r2SCAN+U+rVV10 gives MnF5 (space group Pnma) an average Bader volume of Mn of 5.9 Å³ and an average Bader volume of F of 14.2 Å³.
r2SCAN+U gives Ba2Mn2O13PSi2Ti (space group P-1, No. 2) a convex hull distance ΔE_hull of 30 meV atom⁻¹ and a density of 4.33 g/cm3.